monoclinic Tl2(C2H2O4)(C2O4) (P21/c, no. 14) by r2SCAN+rVV10 => hole mass (at 6° from the normal to the ab plane) 2.4 m_e, hole mass (along b) 7.8 m_e, hole mass (at 6° from a) 9.2 m_e
Sr2UP3 (C2/m) by r2SCAN+rVV10 => hole mass (at 8° from the normal to the bc plane) 39 m_e
orthorhombic BaPtPuS3 (Cmcm, no. 63) by r²SCAN => hole mass (along a) 1.1 m_e, hole mass (along b) 3.2 m_e, hole mass (along c) 5.3 m_e
orthorhombic Na2TiSiS5 (Cmc21, no. 36) by r²SCAN => hole mass (along a) 0.38 m_e, hole mass (along c) 6.6 m_e
RbKTlCl3 (P21/m) by r2SCAN+rVV10 => hole mass (at 6° from a) 1.6 m_e, hole mass (along b) 5.2 m_e, hole mass (at 6° from the normal to the ab plane) 12 m_e
AgBiO2 (C2/m) by r²SCAN => hole mass (at 23° from the normal to the ab plane) 1.8 m_e, hole mass (along b) 2.7 m_e, hole mass (at 4° from [10−1]) 3.8 m_e
Mn2PdI6 (P-31m) by r2SCAN+U+rVV10 => hole mass (in the ab plane) 4.0 m_e, hole mass (along c) 3.9 m_e
Cs4SeF2 (Cmcm) by r2SCAN+rVV10 => hole mass (along a) 1.3 m_e, hole mass (along b) 28 m_e
orthorhombic CsTcO4 (Pnma, no. 62) by r²SCAN => hole mass (along b) 6.9 m_e, hole mass (along a) 31 m_e, hole mass (along c) 32 m_e
rhombohedral CaNiPd3O8 (R-3m, no. 166) by r2SCAN+U => hole mass (in the ab plane) 3.8 m_e, hole mass (along c) 11 m_e
triclinic CoUI6 (P-1, no. 2) by r2SCAN+U+rVV10 => hole mass (along a) 8.5 m_e
orthorhombic La2O2(CO3) (Cmcm, no. 63) by r²SCAN => hole mass (along b) 1.7 m_e, hole mass (along c) 1.9 m_e, hole mass (along a) 2.3 m_e
TaTe2Cl6 (P-1) by r2SCAN+rVV10 => hole mass (at 3° from a) 0.47 m_e, hole mass (at 3° from b) 9.4 m_e
triclinic V4O5F7 (P1, no. 1) by r2SCAN+U => hole mass (along a) 2.3 m_e
BaSm2O4 (Pnma) by r²SCAN => hole mass (along b) 3.9 m_e, hole mass (along a) 4.2 m_e, hole mass (along c) 4.5 m_e
orthorhombic BaSr2WN4 (Pbca, no. 61) by r²SCAN => hole mass (along b) 4.6 m_e, hole mass (along a) 6.1 m_e, hole mass (along c) 8.6 m_e
triclinic C30H24N4 (P-1, no. 2) by r2SCAN+rVV10 => hole mass (at 5° from a) 0.89 m_e, hole mass (along b) 9.6 m_e
monoclinic K2PuSe3 (C2/m, no. 12) by r2SCAN+rVV10 => hole mass (along b) 2.5 m_e, hole mass (along a) 8.0 m_e
monoclinic C16H30N2O4 (C2, no. 5) by r2SCAN+rVV10 => hole mass (along c) 9.6 m_e, hole mass (along b) 31 m_e
Sr2Mn2SnO8 (C2/m) by r2SCAN+U => hole mass (along b) 2.0 m_e, hole mass (along a) 7.4 m_e, hole mass (normal to the ab plane) 13 m_e
tetragonal AgCu2InF8 (I-4, no. 82) by r²SCAN => hole mass (in the ab plane) 7.1 m_e
orthorhombic CsTbZnSe3 (Cmcm, no. 63) by r2SCAN+rVV10 => hole mass (along a) 0.26 m_e, hole mass (along c) 2.3 m_e, hole mass (along b) 4.2 m_e
tetragonal Ac2RuO5 (I4/m, no. 87) by r²SCAN => hole mass (in the ab plane) 8.0 m_e, hole mass (along c) 12 m_e
K2LiPdF6 (I4/mmm) by r²SCAN => hole mass (in the ab plane) 25 m_e, hole mass (along c) 28 m_e
monoclinic Rb2Sr2UO6 (C2/m, no. 12) by r²SCAN => hole mass (along b) 5.5 m_e, hole mass (at 4° from [101]) 5.8 m_e, hole mass (along [10−1]) 8.6 m_e
trigonal KTlTeO3 (P-3, no. 147) by r²SCAN => hole mass (in the ab plane) 5.6 m_e, hole mass (along c) 0.60 m_e
monoclinic Na2Si2O5 (P21/c, no. 14) by r²SCAN => hole mass (at 2° from the normal to the bc plane) 9.2 m_e, hole mass (at 2° from c) 14 m_e, hole mass (along b) 15 m_e
trigonal TlCaLaCl6 (P-31c, no. 163) by r2SCAN+rVV10 => hole mass (in the ab plane) 1.0 m_e, hole mass (along c) 0.99 m_e
tetragonal Cs2RbMnCl6 (I4/mmm, no. 139) by r2SCAN+U+rVV10 => hole mass (in the ab plane) 9.7 m_e, hole mass (along c) 0.67 m_e
triclinic AgCdF6 (P-1, no. 2) by r²SCAN => hole mass (at 21° from [1−11]) 2.3 m_e, hole mass (at 15° from [1−1−1]) 7.2 m_e, hole mass (at 3° from [11−1]) 11 m_e
Rb2As2Se3S (P1) by r2SCAN+rVV10 => hole mass (at 11° from b) 1.6 m_e, hole mass (at 11° from the normal to the bc plane) 2.8 m_e, hole mass (at 16° from the normal to the ab plane) 14 m_e
triclinic BaYMnS4 (P-1, no. 2) by r²SCAN => hole mass (at 11° from the normal to the ab plane) 1.9 m_e, hole mass (at 6° from b) 8.9 m_e, hole mass (at 10° from the normal to the bc plane) 13 m_e